Within r2SCAN, Na2CoTe2F (P-3m1) is found to have a mean Bader atomic volume of sodium of 9.8 Å3, a mean Bader atomic volume of cobalt of 11.9 Å3, a mean Bader atomic volume of tellurium of 34.7 Å3 and a mean Bader atomic volume of fluorine of 20.0 Å3.

rock-salt manganese monoxide was studied in PBEsol (remark: not the ground state), where its magnetic moment equals 2.25 μB/atom.

Er2OS2 (P21/c) was studied in r2SCAN, where its Er RMS displacement per axis at 298 K equals 0.074 Å, its O RMS displacement per axis at 298 K equals 0.076 Å and its S RMS displacement per axis at 298 K equals 0.083 Å.

Mg4IrZn2 (R-3m) was studied in r2SCAN, where its unscreened free-electron (Drude) plasma energy equals 5.02 eV, its lowest bare plasma energy over all polarisations equals 3.64 eV, its lowest-energy plasmon equals 13.33 eV, its localized surface plasmon resonance quality factor −ε1/ε2 at 633 nm equals 0.29, its percentage of solar radiation absorbed by an opaque slab equals 37 % and its visible light transmittance of a 10 nm film equals 20 %.

HfZr₃Au₂ (P4mm, No. 99) was studied in PBEsol, where its E_f equals -0.44 eV per atom.

Mg₂NiSn₂ (I4₁/amd, No. 141) was studied in r2SCAN, where its atomic volume equals 21.0 Å3/atom.

SrFeOSe (Pnma, No. 62) was studied in r2SCAN shifted to the HSE06 gap, where its optical absorption edge at 1 μm⁻¹ (direct transitions only) equals 2.84 eV, its theoretical absorption onset energy minus bandgap equals 0.10 eV, its optical absorption edge at 10 μm⁻¹ (direct transitions only) equals 2.86 eV, its α_dir(589 nm) equals 0.00 per μm and its ideal solar conversion efficiency of a 0.5 micron thick PV cell without phonon-assisted absorption equals 6.1 %.

NaCu₃V₄O₁₂ (Im3̄, No. 204) was studied in HSE06, where its theoretical Eg (direct) equals 1.25 eV.

Within r2SCAN, NaBa2Nb5O15 (P4bm) is found to have a mass density of 5.27 g/cm³. In experiments on NaBa2Nb5O15 (tungsten bronze), the density is 5.39 g/cm³ (single crystal).

SrAuZnSn₂ (I4̄m2, No. 119) was studied in r2SCAN, where its ρλ figure of merit along the worst transport axis equals 27.4 ×10⁻¹⁶ Ω m².

PtPb3Bi (P42/mnm) was studied in r2SCAN+rVV10, where its optical dielectric constant (real part, 633 nm) equals -11 and its imaginary part of the dielectric function at 633 nm equals 26.

Within r2SCAN+rVV10, amorphous Si39Ti31Nb30 oxide (remark: a learned potential made the glass) is found to have a ρ of 3.27 g/cm³.